Bi2PdZr6 (space group P-62m) by DFT (r2SCAN) -> ε″ (interband, 0.5 eV) 40, ε″ (interband, 0.75 eV) 32, ε″ (interband, 1 eV) 33, ε″ (interband, 1.25 eV) 36, ε″ (interband, 1.5 eV) 32, ε″ (interband, 2 eV) 22
GaZnDy (space group P63/mmc) by DFT (r2SCAN) -> ε″ (interband, 0.5 eV) 128, ε″ (interband, 0.75 eV) 33, ε″ (interband, 1 eV) 18, ε″ (interband, 1.25 eV) 22, ε″ (interband, 1.5 eV) 24, ε″ (interband, 2 eV) 12
PtIr4Sc5 (space group P4/mmm) by DFT (r2SCAN) -> ε″ (interband, 3 eV) 6.8, ε″ (interband, 5 eV) 18
NbS2 (space group R-3m) by r²SCAN+rVV10 -> ε″ (interband, 0.5 eV) 2.1, ε″ (interband, 0.75 eV) 7.0, ε″ (interband, 1 eV) 11, ε″ (interband, 1.25 eV) 9.6, ε″ (interband, 1.5 eV) 9.1, ε″ (interband, 2 eV) 4.5
Pd2LaSbAs (space group P4/nmm) by DFT (r2SCAN) -> ε″ (interband, 3 eV) 11, ε″ (interband, 5 eV) 7.7
Ag2Cu5Pd2 (space group C2/m) by DFT (r2SCAN) -> ε″ (interband, 3 eV) 8.4, ε″ (interband, 5 eV) 4.8
Pd2Co2Zr7 (space group Imm2) by DFT (r2SCAN) -> ε″ (interband, 0.5 eV) 95, ε″ (interband, 0.75 eV) 56, ε″ (interband, 1 eV) 38, ε″ (interband, 1.25 eV) 35, ε″ (interband, 1.5 eV) 31, ε″ (interband, 2 eV) 22
Sc4PdAg (space group F-43m) by DFT (r2SCAN) -> ε″ (interband, 0.5 eV) 65, ε″ (interband, 0.75 eV) 29, ε″ (interband, 1 eV) 33, ε″ (interband, 1.25 eV) 25, ε″ (interband, 1.5 eV) 24, ε″ (interband, 2 eV) 23
NiTi2Sb (space group P21/m) by DFT (r2SCAN) -> ε″ (interband, 0.5 eV) 74, ε″ (interband, 0.75 eV) 40, ε″ (interband, 1 eV) 28, ε″ (interband, 1.25 eV) 22, ε″ (interband, 1.5 eV) 22, ε″ (interband, 2 eV) 21
Ga4Cu3Y (space group P4/mmm) by DFT (r2SCAN) -> ε″ (interband, 3 eV) 15, ε″ (interband, 5 eV) 5.1
LaPd2Sn2 (space group C2/m) by DFT (r2SCAN) -> ε″ (interband, 3 eV) 9.3, ε″ (interband, 5 eV) 8.8
Al3Ag5 (space group P-1) by DFT (r2SCAN) -> ε″ (interband, 0.5 eV) 62, ε″ (interband, 0.75 eV) 40, ε″ (interband, 1 eV) 34, ε″ (interband, 1.25 eV) 30, ε″ (interband, 1.5 eV) 28, ε″ (interband, 2 eV) 21